Simulation summary

r2SCAN predicts that TlPr₂CuO₆ (P2₁/c, monoclinic) has a cell volume (20 atoms) of 265.2 Å³ and a volume per atom of 13.26 Å³. r2SCAN predicts that Ni₂PBr (P6̄m2, hexagonal) has a unit cell volume (4 atoms) of 61.10 Å³ and a volume per atom of 15.28 Å³. PBEsol gives CdZn3Se3Te (R3m) a unit cell volume (hexagonal axes, 24 atoms) of 603.9 Å³ and a volume per atom of 25.16 Å³. LDA gives TaNbMoS6 (Cm) a conventional cell volume (Z = 2) of 324.3 Å³. HISS predicts that BaSe2S (P-421m) has a unit cell volume of 222.7 Å³ and a number of atoms in the cell of 8. optB88-vdW predicts that ScBN2 (Cmm2) has a cell volume V of 106.6 Å³ and a number of formula units Z of 2. PBEsol gives Sc2IrZn (Fm-3m) a unit cell volume (16 atoms) of 271.0 Å³. PBE gives Cs₃TeI (Pnma, orthorhombic) a unit cell volume (20 atoms) of 1159 Å³.